| Formula | Symmetry | Case | Theory | Remark | Conduction-band effective mass [m_0] |
|---|---|---|---|---|---|
| AsLaO<sub>8</sub>ScV | I-4m2, tetragonal | - | DFT-LDA | - | 1.78 |
| NaBaMnCl6 | C2 | - | r2SCAN+U+rVV10 | - | 7.10 |
| BiF<sub>6</sub>Sc | R-3, rhombohedral | - | r2SCAN meta-GGA | doubtful | 1.09 |
| GaAl3N4 | Cm | - | r2SCAN meta-GGA | - | 0.29 |
| Fr2CaBr4 | I4/mmm | - | r2SCAN+rVV10 | - | 0.35 |
| AuO<sub>3</sub>V | R-3, rhombohedral | - | EV93 | - | 2.42 |
| AlB<sub>3</sub>Ba<sub>3</sub>O<sub>9</sub> | R-3, rhombohedral | - | r2SCAN meta-GGA | - | 1.30 |
| ordered Hg<sub>0.5</sub>Cd<sub>0.5</sub>I<sub>2</sub> | P-4m2, tetragonal | - | r2SCAN+rVV10 | - | 0.29 |
| Cl<sub>2</sub>F<sub>4</sub>PdRb<sub>2</sub> | I4/mmm, tetragonal | - | r2SCAN meta-GGA | - | 0.76 |
| K2PdSb2 | Cmcm | - | r2SCAN+rVV10 | - | 0.57 |
| AlGaK<sub>4</sub>Li<sub>2</sub>P<sub>4</sub> | I222, orthorhombic | 6 GPa | HSE06 hybrid DFT | doubtful | 0.77 |
| Tm5Ru2O12 | C2/m | - | r2SCAN meta-GGA | - | 6.80 |
| Hf2SnS5Se | P3m1 | +1.5% biaxial strain in the (0001) plane | HSE06+D3 | - | 0.53 |
| Mg2ZnBN3 | P63/mmc | -2.25% biaxial strain in the (0001) plane, other dimensions held | HSE06 hybrid DFT | - | 0.29 |
| Cs2KRbS2 | P-4m2 | - | HSE03+SOC | - | 0.36 |
| LiU3O8 | Amm2 | - | r2SCAN+U | - | 17.00 |
| AuKNpSe<sub>3</sub> | Cmcm, orthorhombic | - | r2SCAN+rVV10 | - | 4.60 |
| ordered Hg<sub>0.25</sub>Zn<sub>0.75</sub>O | P-4m2, tetragonal | - | HSE06 hybrid DFT | - | 0.18 |
| GeO<sub>8</sub>Zr<sub>3</sub> | I-42m, tetragonal | - | GLLB-SC | doubtful | 1.43 |
| B<sub>2</sub>O<sub>4</sub>Sr | P2<sub>1</sub>/c, monoclinic | - | r2SCAN meta-GGA | - | 0.87 |
| Ge4Se9 | Pca21 | - | r2SCAN+rVV10 | - | 0.87 |
| Ca<sub>2</sub>Cl<sub>7</sub>CsRb<sub>2</sub> | I4/mmm, tetragonal | - | r2SCAN+rVV10 | - | 0.49 |
| CoPtF6 | R-3 | - | r2SCAN+U | - | 3.70 |
| Hf<sub>2</sub>K<sub>2</sub>MnTe<sub>6</sub> | C2/m, monoclinic | - | r2SCAN+rVV10 | - | 0.80 |
| Au<sub>2</sub>S<sub>3</sub>Si | Cc, monoclinic | - | DFT (PBEsol) | - | 0.39 |
| C<sub>8</sub>H<sub>8</sub>O<sub>4</sub>W | Aea2, orthorhombic | - | r2SCAN+rVV10 | - | 2.40 |
| β-tetrathiafulvalene (C<sub>6</sub>H<sub>4</sub>S<sub>4</sub>) | - | 0.5 GPa | r2SCAN+D3(BJ) | doubtful | 2.70 |
| CdS<sub>3</sub>Zn<sub>2</sub> | I-4m2, tetragonal | biaxially strained by +1.5% in the (001) plane | r2SCAN meta-GGA | - | 0.18 |
| ordered Si<sub>0.5</sub>Ge<sub>0.5</sub>S<sub>2</sub> | I-4, tetragonal | biaxially strained by -1% in the (100) plane | SCAN | - | 0.99 |
| O<sub>4</sub>PbSe | I4<sub>1</sub>/a, tetragonal | - | r2SCAN meta-GGA | - | 0.57 |
| Ge1 Hg1 Li2 S2 Se2 | Fmm2, orthorhombic | +2% equibiaxial strain in (001), other strain components zero | HSE06 hybrid DFT | - | 0.20 |
| RbKRuBr6 | C2 | - | r2SCAN+rVV10 | - | 23.00 |